Task: estimate the PBEsol+DMFT at 600 K with a fixed double counting result for ScZr3Cr8Al6C6 (Cm) (double counting: fixed, bands: pbesol, kelvin: 600).
Answer: relative DMFT spectral weight of the magnetic ions at the poorer gap edge (taken as 0 for no gap or a gap set by a wide band) 0.00 % and electronic heat capacity coefficient by DMFT 70 mJ/(mol K²)

Q: What does PBEsol+DMFT give for NiPdZn2As2 (P-4m2)?
A: The Sommerfeld constant is 5.232 mJ/(mol K²).